First-principles data

DFT (r2SCAN) gives Ti₂Ir₂GaAl [No. 187] a states at Fermi level with spin-orbit coupling of 0.40 per eV per atom. DFT (r2SCAN) predicts that Ba₂Au₄In₂Ga [No. 139] has a states at Fermi level with spin-orbit coupling of 0.44 per eV per atom. DFT (r2SCAN) predicts that Au₁₃Si₂ [No. 2] has a states at Fermi level with spin-orbit coupling of 0.34 per eV per atom. DFT (r2SCAN) predicts that TiSb2 [I4/mcm] has a states at Fermi level with spin-orbit coupling of 0.19 per eV per atom. DFT (r2SCAN) predicts that AgAu₆Ga [No. 38] has a states at Fermi level with spin-orbit coupling of 0.27 per eV per atom. DFT (r2SCAN) gives Hf₆TaIn₅ [No. 65] a states at Fermi level with spin-orbit coupling of 0.60 per eV per atom. DFT (r2SCAN) predicts that La₃Sn₄ [No. 63] has a states at Fermi level with spin-orbit coupling of 0.40 per eV per atom. DFT (r2SCAN) gives ZrTaMn4 [R3m] a states at Fermi level with spin-orbit coupling of 0.64 per eV per atom and a cohesive energy with spin-orbit coupling of 4.40 eV/atom. DFT (r2SCAN) gives LaPt₂Zn₉ [No. 141] a states at Fermi level with spin-orbit coupling of 0.45 per eV per atom and a cohesive energy with spin-orbit coupling of 2.77 eV/atom. DFT (r2SCAN) gives La₂ScZrPt₂ [No. 72] a states at Fermi level with spin-orbit coupling of 0.89 per eV per atom and a cohesive energy with spin-orbit coupling of 5.56 eV/atom. DFT (r2SCAN) predicts that CaIrPdGa₂ [No. 129] has a states at Fermi level with spin-orbit coupling of 0.37 per eV per atom. DFT (r2SCAN) gives Ca₅Sn₃ [No. 140] a states at Fermi level with spin-orbit coupling of 0.86 per eV per atom. DFT (r2SCAN) gives TbAu2In [Fm-3m] a states at Fermi level with spin-orbit coupling of 0.38 per eV per atom. DFT (r2SCAN) predicts that Ca₃AuZn₃ [No. 12] has a states at Fermi level with spin-orbit coupling of 0.63 per eV per atom. r²SCAN+rVV10 predicts that SrSnBi [No. 63] has a states at Fermi level with spin-orbit coupling of 0.36 per eV per atom. r²SCAN+rVV10 predicts that Na3Mn4Te6 [C2/m] has a states at Fermi level with spin-orbit coupling of 0.31 per eV per atom.